Computed values

Q: What does r2SCAN+rVV10 give for ordered Sr<sub>3</sub>As<sub>0.5</sub>P<sub>1.5</sub> in P2<sub>1</sub>/c, no. 14 (remark: has imaginary modes)?
A: The frequency of the most unstable phonon mode is -35 cm^-1, the frequency of the highest phonon mode is 300 cm^-1 and the frequency of the uppermost LO branch as q → 0 is 300 cm^-1.

Task: estimate the r2SCAN meta-GGA result for BaEu<sub>6</sub>H<sub>2</sub>Si<sub>3</sub>B<sub>6</sub>O<sub>26</sub> in P6mm, no. 183 (remark: has imaginary modes).
Answer: frequency of the most unstable phonon mode -48 cm^-1, frequency of the highest phonon mode 3654 cm^-1 and frequency of the uppermost LO branch as q → 0 3653 cm^-1

Task: estimate the r2SCAN+U result for FeInGaF<sub>6</sub> in C2, no. 5 (remark: has imaginary modes).
Answer: frequency of the most unstable phonon mode -61 cm^-1, frequency of the highest phonon mode 520 cm^-1 and frequency of the uppermost LO branch as q → 0 518 cm^-1